DFT results

With rVV10, we obtain for Y3AlHf2N4 (Cm, monoclinic) a unit cell volume of 317.7 Å³, a number of formula units Z of 2 and a volume per atom of 15.89 Å³. Calculations on Ba3Al2ThO8 (P21, monoclinic) with DFT-PBEsol yield a unit cell volume (Z = 2) of 424.8 Å³. Calculations on Ga2AlN3 (Imm2, orthorhombic) with DFT-PBE yield a unit cell volume (12 atoms) of 136.6 Å³. Calculations on CsNaLi2Sn2S4 (Cm, monoclinic) with MACE-MPA-0 (machine-learned potential) yield a unit cell volume (20 atoms) of 582.2 Å³. With r2SCAN+rVV10, we obtain for Ba4Sc7HfZr4AsS23 (P1, triclinic) a unit cell volume of 1063 Å³ and a number of formula units Z of 1. Calculations on CoZnAsBr (R3m) with DFT (LDA) yield a unit cell volume (hexagonal axes, Z = 3) of 230.4 Å³. Calculations on diantimony trioxide (Fdd2, orthorhombic) with PET-OMat-S (machine-learned potential) yield a unit cell volume (40 atoms) of 1001 Å³. Calculations on kagome metal CsTi3Bi5 with DFT-HSE06 yield a unit cell volume of 285.0 Å³ and a number of atoms in the cell of 9.